Calculated properties

r2SCAN+rVV10 predicts that melt-quenched amorphous La₂O₃-SiO₂-Al₂O₃-MgO (21 mol% La₂O₃, 21 mol% MgO and 18.9 mol% Al₂O₃, balance SiO₂) (remark: a learned potential made the glass) has a gravimetric density of 4.123 g/cm3, a tensile modulus of 87.716 GPa, a mean cationic coordination number ⟨CN⟩ of 5.155, a mean bond length of 2.100 Å and a formation energy per atom of -3.310 eV/atom.

r²SCAN predicts that B₃Rh₆Si in P2₁/m has a ΔEf of -0.44 eV/atom.

r2SCAN+U+rVV10 gives F₁₂NiTa₂ in P1̄ a magnetization of 0.12 T.

HSE predicts that N on O's site in Bi6ZnO7(PO4)2 in C2 (site 4c at 0.18 0.69 0.85) has an ε(0/+1) − Ev of 0.28 eV, an Ec − ε(0/+1) of 3.78 eV, an ε(−1/0) − Ev of 1.29 eV and an Ec − ε(−1/0) of 2.77 eV.

DFT-LDA gives GaPtRh₂ in Cmmm an electronic density of states near the Fermi level (within about 0.2 eV) of 0.787 states/eV per atom and an average electron speed at the Fermi level of 4.612 10⁵ m/s.

r²SCAN gives the (11-20) surface of NdMgPt in P-62m (ending in half a plane of Mg over 2 Mg) an E_vac − EF of 3.32 eV.

r²SCAN predicts that Ca₃Ga₂In₂ in C2/m has a C11 of 82.9 GPa, a C12 of 21.7 GPa, a C13 of 26.6 GPa, a C22 of 77.8 GPa, a C23 of 21.8 GPa and a C33 of 85.3 GPa.

r²SCAN predicts that Y6Ga2Al in P-62m has a volume per atom of 26.9 Å³/atom.

r2SCAN+U gives Cl₆GeLi₂Mn in R3 a density-of-states mass of conduction electrons of 6.2 mₑ, an electron effective density of states (Nc) at 300 K of 3.9e+20 cm⁻³, an energy separation to the next conduction band of the same spin of 0.04 eV, a valence-band hole effective mass of 2.1 mₑ, a density of states effective mass of holes of 2.0 mₑ and an effective density of states for holes at T = 300 K of 6.9e+19 cm⁻³.

r2SCAN+rVV10 with HSE06 band edges predicts that the point defect Si_Al in AlBa₂Se₅Y in P1̄ (under the most favorable growth conditions for the defect) has a formation energy in the +1 charge state with the Fermi level at the valence band maximum of -1.07 eV, a formation energy in the -1 charge state with the Fermi level at the valence band maximum of 3.81 eV and a formation energy in the -2 charge state with the Fermi level at the valence band maximum of 6.91 eV.

r²SCAN predicts that CaMn2As2 in P-3m1 has a compression modulus of 59 GPa.

r²SCAN predicts that Ag₂Cu₂LaMg in P3̄m1 (same cell size and shape as MgLaAg₂Zn₂) has an electronic density of states near the Fermi level (within about 0.2 eV) of 0.416 states/eV per atom.

r²SCAN gives Mg₄SnZn₃ in P4/mmm a partial DOS of Zn 3d states at EF per eV and Zn atom of 0.006, a partial DOS of Sn 5s states at EF per eV and Sn atom of 0.049 and a partial DOS of Sn 5p states at EF per eV and Sn atom of 0.42.

r²SCAN gives BGeLa₂Pd₆ in R3̄m a Vzz(La) of 0.37 ×10²¹ V/m², an electric field gradient asymmetry η at the lanthanum nucleus of 0.00, an absolute value of eQV_zz/h at the lanthanum nucleus of 1.87 MHz, a highest zero-field quadrupole resonance frequency of the La nuclei of 0.400 MHz, a Vzz(Pd) of 10.4 ×10²¹ V/m² and an electric field gradient asymmetry η at the palladium nucleus of 0.52.

r2SCAN+rVV10 predicts that TaTe₃(010) surface in Cmcm (Te termination above 2 Te) has an E_cleav of 30.2 meV/Å² and an isotropic part of the surface stress tensor (positive for tension) of 0.1 N/m.

r²SCAN predicts that CoNi₅Pt₂ in I4/mmm has a ΔEf of -0.05 eV/atom.

r²SCAN gives F₅HoNa₂ in C222 a modulus of elasticity in shear of 27 GPa and a tensile modulus of 70 GPa.

r2SCAN+U predicts that Cs2CoF6 in Fm-3m has an average net Bader charge per Cs atom of 0.94 e, an average net Bader charge per Co atom of 1.99 e and an average net Bader charge per F atom of -0.65 e.

r²SCAN gives Lu2MoO6 in C2/c a conduction-band Fröhlich electron–phonon coupling constant of 7.55 and a mean polar LO phonon energy of 59 meV.

GGA-PBEsol gives Cl₂Cs₂GeI₂ in I4/mmm a compression modulus of 17 GPa.

HSE06 with r2SCAN's spin-orbit shift predicts that 1L-LaOCl/1L-PtO₂ has a calculated energy gap of PtO₂ of 3.43 eV and a calculated energy gap of LaOCl of 5.90 eV.

r²SCAN predicts that Ge₂InO₈Ta in I4̄m2 has a large-polaron binding energy for holes of 316 meV and a large-polaron binding energy for electrons of 99 meV.

r²SCAN gives InO₆Pt₃ in Cmmm an interband part of Im ε(ω) at a photon energy of 0.5 eV of 1.6, an interband part of Im ε(ω) at a photon energy of 0.75 eV of 0.45, an interband part of Im ε(ω) at a photon energy of 1 eV of 0.88, an interband part of Im ε(ω) at a photon energy of 1.25 eV of 1.0, an interband part of Im ε(ω) at a photon energy of 1.5 eV of 1.9 and an interband part of Im ε(ω) at a photon energy of 2 eV of 5.2.

SevenNet-l3i5 (machine-learned potential) predicts that Y3SiN in Pm-3m has a Hill shear modulus of 40.80 GPa, a polycrystalline Young's modulus (Hill) of 103.0 GPa, a C11 of 139.6 GPa, a C12 of 38.16 GPa, a C44 of 35.26 GPa and a Poisson's ratio νH in the Hill approximation of 0.262.

In the lab, MnB2 (P6/mmm) shows a Debye temperature of 630 K (calorimetric, low-temperature heat capacity). GGA-PBEsol gives AlB2-type MnB2 in P6/mmm (remark: not the ground state) a longitudinal wave speed cL in a polycrystal of 9.617 km s⁻¹, a S-wave velocity of the polycrystalline material of 5.685 km s⁻¹ and a ΘD (elastic) of 965.0 K.

r²SCAN predicts that the (11-1) surface of petedunnite (CaZnSi2O6) in C2/c (ending in CaO over SiO) has an occupied surface-state energy relative to the VBM of 0.37 eV, an unoccupied surface-state position below the conduction band edge of 0.19 eV and an isotropic part of the surface stress tensor (positive for tension) of -0.6 N/m.

r2SCAN+rVV10 with HSE06 band edges gives the point defect N_P in NaP₁₅ in P1̄ (2i site, fractional coordinates 0.11, 0.91, 0.35, growth regime where this defect forms most readily) a formation energy with the Fermi level at midgap of 0.95 eV.

r²SCAN predicts that NdP3O9·3H2O in P-6 has an oxygen 2p occupation number per atom of 5.0 and a DOS-weighted average of E − E_VBM over occupied O 2p states of -2.90 eV.

DFT-LDA predicts that F₄HLi₅ in R3̄m ((0001) biaxial strain, ε = +3%) has a harmonic average of the effective mass of holes over crystal directions of 1.538 mₑ, an energy relative to the unstrained structure of 7.007 meV atom⁻¹ and a direction-averaged in-plane stress σip (positive for tension) of 4.659 GPa.

r2SCAN with HSE06 band edges predicts that the point defect V_O in Na₃O₃Sb in I4̄3m (remark: further charges may be stable) has an ε(+1/+2) − Ev of 0.51 eV, an Ec − ε(+1/+2) of 3.58 eV, an ε(0/+1) − Ev of 1.84 eV and an Ec − ε(0/+1) of 2.25 eV.

HSE predicts that the Ca 2p3/2 level in Ca₂GePd₃ in R3̄m has a Fermi-level-referenced binding energy (BE) of 345.28 eV.

r2SCAN + spin-orbit coupling gives Al₄C₅Zr₂ in R3̄m (remark: The undoped crystal's own electrons and holes change the coefficient by 10 μV/K or more up to 10²¹ per cm³ at 300 K, up to 10²¹ at 600 K and up to 10²¹ at 900 K, and the second set's often at heavier doping and lower temperature too. Those values, of which some even have their sign reversed, hang on the overlap, and on giving electrons and holes the same relaxation time. r2SCAN can close a real gap. HSE06 gives these bands no gap) an intrinsic thermopower at 300 K of -3 μV/K, an intrinsic thermopower at 600 K of -5 μV/K and an intrinsic thermopower at 900 K of -7 μV/K.